First-principles data

With r²SCAN+rVV10, we obtain for amorphous In20As8Te72 (remark: a learned potential made the glass) a harmonic lattice specific heat C$_{V}$ at 100 K of 0.172 J/g·K, a harmonic lattice specific heat C$_{V}$ at 150 K of 0.189 J/g·K, a harmonic lattice specific heat C$_{V}$ at 200 K of 0.196 J/g·K, a harmonic lattice specific heat C$_{V}$ at 250 K of 0.200 J/g·K, a harmonic lattice specific heat C$_{V}$ at 300 K of 0.202 J/g·K and a harmonic lattice specific heat C$_{V}$ at 400 K of 0.204 J/g·K.
Calculations on tetragonal Zr$_{3}$Si(110) deposited on cubic GaN(110) with r²SCAN+rVV10 yield a shortest interatomic distance across the interface of 2.04 Å and a potential step due to the interface dipole of -0.84 eV.
Calculations on Cl6 K1 Mg1 Ti1 (space group C2/c) (for T = 300 K) with r²SCAN+U+rVV10 yield a lattice contribution to the thermal conductivity of 1.0 W m-1 K-1, a κ$_{lat}$ without phonon-isotope scattering of 1.0 W m-1 K-1, a lattice thermal conductivity κ$_{L}$ for 100 nm grains of 0.94 W m-1 K-1, a lattice thermal diffusivity of 0.72 mm²/s, a constant-volume heat capacity of 1.45 MJ/(m³ K) and a C$_{v}$-weighted anharmonic phonon linewidth as % of frequency of 6.4.
Calculations on Ag3 Pd1 (space group I4/mmm) with PET-OMat-S (machine-learned potential) yield an average volume per atom of 17.1 Å³/atom.
With DFT (r2SCAN), we obtain for RbLiCrO4 (space group P63) a second-order elastic constant C$_{11}$ of 46.4 GPa, a second-order elastic constant C$_{12}$ of 22.9 GPa, a second-order elastic constant C$_{13}$ of 22.6 GPa, a second-order elastic constant C$_{33}$ of 68.4 GPa and a second-order elastic constant C$_{44}$ of 21.0 GPa.
With DFT (r2SCAN), we obtain for Ba2Gd2O5 (space group P4mm) a calculated band gap of 2.72 eV.
Calculations on Au2 Ca2 Ga1 (space group Immm) with DFT (r2SCAN) yield a second-order elastic constant C$_{44}$ of 20.8 GPa, a second-order elastic constant C$_{55}$ of 22.9 GPa and a second-order elastic constant C$_{66}$ of 40.4 GPa.
Calculations on the (010) facet of Al3 Co1 Ti4 (space group Cm) (6.0 Å thick layer) with DFT (LDA) (remark: doubtful: it includes the strain energy of another functional's geometry) yield a surface energy γ of 2.12 J/m^2.
With DFT (r2SCAN), we obtain for Fe2 Ga1 Zr6 (space group Immm) a formation energy from the elements of -0.10 eV atom⁻¹.
With r²SCAN+rVV10, we obtain for the (11$\bar{2}$0) facet of rhombohedral CsPbF$_{3}$ a surface energy γ of 0.26 J/m^2.
Calculations on Ag3 Ca2 Sn5 (space group Cmc2$_{1}$) with DFT (r2SCAN) yield an average volume per atom of 24.6 Å³/atom.
With r²SCAN+rVV10, we obtain for Cs2CaNb6Cl18 (space group R-3) an energy above hull (E$_{hull}$) of 0.0 meV atom⁻¹, a cohesive energy of the solid of 4.42 eV atom⁻¹ and a theoretical density of 3.80 g/cm3.
With r²SCAN and r²SCAN+rVV10, we obtain for Be1 H4 O4 P2 (space group P4$_{1}$2$_{1}$2) a max. EO coefficient r$_{ij}$ of 0.04 pm/V, a max. electro-optic FOM (n³r) of 0.14 pm/V and a maximum electro-optic figure of merit n³r/ε (ε along the field) of 0.04 pm/V.
Calculations on Ba1 Bi3 Fe3 O12 Ti1 (space group R3) with hybrid DFT (HSE06) yield a size of the largest magnetic moment inside any iron atomic sphere of 4.01 μB and a size of the largest magnetic moment inside any oxygen atomic sphere of 0.12 μB.
With DFT (PBEsol), we obtain for La1 Rb2 Te4 Y1 (space group P2/m) a m$_{h}$* (harmonic average over directions) of 0.403 mₑ, an isotropic shear modulus μ (Hill approximation) of 16.15 GPa, a Young's modulus (Voigt–Reuss–Hill average) of 40.70 GPa, a Poisson's ratio (Hill) of 0.260, a polycrystalline longitudinal sound velocity of 3.157 km s⁻¹ and a polycrystalline shear wave velocity of 1.798 km s⁻¹.
Calculations on La5YAs6 (space group C2/m) with r²SCAN+rVV10 yield a second-order elastic constant C$_{11}$ of 131 GPa, a second-order elastic constant C$_{12}$ of 37.9 GPa, a second-order elastic constant C$_{13}$ of 50.3 GPa, a second-order elastic constant C$_{22}$ of 131 GPa, a second-order elastic constant C$_{23}$ of 50.6 GPa and a second-order elastic constant C$_{33}$ of 118 GPa.
With DFT (r2SCAN), we obtain for La3 O7 Tc1 (space group Cmcm) a largest sphere-integrated spin magnetic moment of 1.03 μB, a splitting between spin-up and spin-down bands averaged over the top 1 eV of filled states of 0.006 eV, an average spin splitting in the lowest 1 eV of unoccupied states of 0.002 eV and an E(best non-AM order) − E(best AM order) of 0.4 meV per magnetic atom.
With r²SCAN shifted to the HSE06 gap, we obtain for Ce1 N6 Na3 U2 (space group C2/m) a RI (long-wavelength limit) of 2.45, an electronic part of the relative permittivity (ε$_{el}$) of 5.98, a refractive index at 589 nm of 2.63, a birefringence Δn at long wavelengths of 0.519, a Δn at 589 nm of 0.664 and a photon energy hν at the 1 per micron onset of direct absorption of 2.46 eV.
With WC, we obtain for Mg1 S1 Se2 Zn2 (space group P3m1) (remark: doubtful: the gap is so narrow that the bands may be crossed or inverted) a calculated minimum direct energy gap of 0.689 eV.
With vdW-DF-cx, we obtain for Ag2 Au4 Bi3 (space group C2/m) an average volume per atom of 21.8 Å³/atom.
Calculations on amorphous Si$_{0.9}$Mg$_{0.1}$O$_{1.27}$N$_{0.42}$ with r²SCAN+rVV10 (remark: a learned potential made the glass; this method failed its lab check; its conductivities tend to be low) yield an AF thermal conductivity at 100 K of 0.441 W m-1 K-1, an AF thermal conductivity at 150 K of 0.645 W m-1 K-1, an AF thermal conductivity at 200 K of 0.792 W m-1 K-1, an AF thermal conductivity at 250 K of 0.899 W m-1 K-1, an AF thermal conductivity at 400 K of 1.09 W m-1 K-1 and an AF thermal conductivity at 500 K of 1.16 W m-1 K-1.
With DFT (r2SCAN), we obtain for Bi1 Mg5 (space group Cmmm) an average volume per atom of 23.6 Å³/atom.
With r²SCAN+rVV10, we obtain for the (001) facet of ordered Ba$_{0.5}$Ca$_{0.5}$Sb$_{2}$ (space group Pm) (top layer Ba, then Sb) a work function Φ of 2.35 eV.
Calculations on the (111) facet of L12 Pd$_{3}$Ag (9.0 Å thick layer) with r²SCAN+SOC yield a calculated band gap of 0.00 eV.